{"formula": "rhombohedral C1 Se1 Ti1 Zr1", "sg": "R3m, rhombohedral", "xc": "r2SCAN", "average DOS within approximately ±0.2 eV of the Fermi level [states/eV per atom]": 0.185, "average band velocity magnitude at EF [10⁵ m/s]": 3.251}
{"formula": "trigonal Hf1 Se2 Sn1 Te2", "sg": "P-3m1, trigonal", "case": "-3.6% axial strain along [0001] at fixed cross-section", "xc": "LDA", "average DOS within approximately ±0.2 eV of the Fermi level [states/eV per atom]": 0.192}
{"formula": "tetragonal Ba-Au-Ga compound BaAu2Ga2", "sg": "I4/mmm, tetragonal", "case": "(100) surface, 4.5 Å thick film", "xc": "WC", "average DOS within approximately ±0.2 eV of the Fermi level [states/eV per atom]": 0.731}
{"formula": "tetragonal sodium tungsten oxide Na3WO4", "sg": "I-42m, tetragonal", "xc": "r2SCAN", "remark": "doubtful: a missing or small moment may come from starting with too little spin, or none", "average DOS within approximately ±0.2 eV of the Fermi level [states/eV per atom]": 0.497}
{"formula": "orthorhombic cadmium strontium rhodium oxide CdSr2RhO5", "sg": "Immm, orthorhombic", "case": "-0.75% isotropic strain within the (001) plane", "xc": "PBEsol", "average DOS within approximately ±0.2 eV of the Fermi level [states/eV per atom]": 0.282, "E_strain [meV per atom]": 1.342, "mean in-plane stress (negative in compression) [GPa]": -1.904}
{"formula": "orthorhombic platinum selenide Pt3Se", "sg": "Cmcm, orthorhombic", "xc": "r2SCAN", "average DOS within approximately ±0.2 eV of the Fermi level [states/eV per atom]": 0.665}
{"formula": "VMnCd", "sg": "I4mm", "xc": "r2SCAN", "average DOS within approximately ±0.2 eV of the Fermi level [states/eV per atom]": 0.434, "average band velocity magnitude at EF [10⁵ m/s]": 1.973}
{"formula": "tetragonal calcium magnesium zinc silicide CaMgZnSi2", "sg": "I-4m2, tetragonal", "case": "in the CaAgZnSi2 lattice", "xc": "LDA", "average DOS within approximately ±0.2 eV of the Fermi level [states/eV per atom]": 0.318}
{"formula": "cubic titanium aluminum tin carbide Ti6AlSnC2", "sg": "Fm-3m, cubic", "xc": "PBEsol", "average DOS within approximately ±0.2 eV of the Fermi level [states/eV per atom]": 0.698}
{"formula": "fluorite-type PtSn2", "sg": "Fm-3m", "xc": "PBEsol", "average DOS within approximately ±0.2 eV of the Fermi level [states/eV per atom]": 0.348, "average band velocity magnitude at EF [10⁵ m/s]": 8.784, "direction-averaged Drude plasma frequency [eV]": 5.859, "product of resistivity and electron mean free path, averaged over directions [10⁻¹⁶ Ω m²]": 13.97}
{"formula": "oP10-FeB4", "xc": "LDA", "average DOS within approximately ±0.2 eV of the Fermi level [states/eV per atom]": 0.368}
{"formula": "orthorhombic mercury tin sulfide HgSnS", "sg": "Cmcm, orthorhombic", "xc": "HSE06", "average DOS within approximately ±0.2 eV of the Fermi level [states/eV per atom]": 0.078}
{"formula": "orthorhombic Ir-Co compound Ir3Co4", "sg": "Immm, orthorhombic", "case": "under 6 GPa", "xc": "PBEsol", "average DOS within approximately ±0.2 eV of the Fermi level [states/eV per atom]": 1.283, "degree of spin polarisation around EF [%]": -5.67, "maximum spin magnetic moment on a single atom [μ_B]": 1.012}
{"formula": "tetragonal hafnium titanium indium carbide HfTi2InC", "sg": "P4/mmm, tetragonal", "xc": "optB88-vdW", "average DOS within approximately ±0.2 eV of the Fermi level [states/eV per atom]": 0.772}
{"formula": "tetragonal Cr-Pt compound CrPt3", "sg": "I4/mmm, tetragonal", "xc": "PBEsol", "average DOS within approximately ±0.2 eV of the Fermi level [states/eV per atom]": 1.222, "degree of spin polarisation around EF [%]": 49.49, "maximum spin magnetic moment on a single atom [μ_B]": 2.424, "measured": "CrPt3 (Pm-3m): ordered moment = 2.22 μB (for Cr, 300 K, ordered alloy)"}
{"formula": "cubic Mg-Pt-In compound MgPtIn", "sg": "F-43m, cubic", "case": "(110) surface, 13.4 Å thick film", "xc": "mBEEF", "average DOS within approximately ±0.2 eV of the Fermi level [states/eV per atom]": 0.505}
{"formula": "cubic Pt-Al compound Pt3Al", "sg": "Pm-3m, cubic", "case": "-2% isotropic strain within the (111) plane", "xc": "PBEsol", "average DOS within approximately ±0.2 eV of the Fermi level [states/eV per atom]": 0.626, "average band velocity magnitude at EF [10⁵ m/s]": 3.948, "E_strain [meV per atom]": 19.83, "mean in-plane stress (negative in compression) [GPa]": -10.92}
{"formula": "tetragonal Ta-Ru-Co compound TaRuCo2", "sg": "I4/mmm, tetragonal", "case": "-0.8% isotropic strain within the (001) plane", "xc": "LDA (VWN)", "average DOS within approximately ±0.2 eV of the Fermi level [states/eV per atom]": 0.845, "average band velocity magnitude at EF [10⁵ m/s]": 3.005}
{"formula": "rhombohedral Ba-Ir-Rh-In compound BaIrRh2In4", "sg": "R-3m, rhombohedral", "xc": "TM", "average DOS within approximately ±0.2 eV of the Fermi level [states/eV per atom]": 0.530}
{"formula": "Rh3AgCu2Al2", "sg": "Pmmm", "xc": "HSE06", "average DOS within approximately ±0.2 eV of the Fermi level [states/eV per atom]": 0.209}
{"formula": "rhombohedral Au-Ni-Sn compound Au2Ni3Sn2", "sg": "R-3m, rhombohedral", "xc": "vdW-DF3-opt2", "average DOS within approximately ±0.2 eV of the Fermi level [states/eV per atom]": 0.476}
{"formula": "rhombohedral Pd-Ni-In compound Pd2NiIn4", "sg": "R-3m, rhombohedral", "xc": "r2SCAN", "average DOS within approximately ±0.2 eV of the Fermi level [states/eV per atom]": 0.488}
{"formula": "Au2SnSTe2", "sg": "P3m1", "case": "on the lattice of In2SnSTe2", "xc": "PBEsol", "remark": "doubtful: a control may not isolate what it is meant to, or may not be quite as described", "average DOS within approximately ±0.2 eV of the Fermi level [states/eV per atom]": 0.551}
{"formula": "TaMo5", "sg": "Cmmm", "case": "at 15 GPa", "xc": "LDA", "average DOS within approximately ±0.2 eV of the Fermi level [states/eV per atom]": 0.502}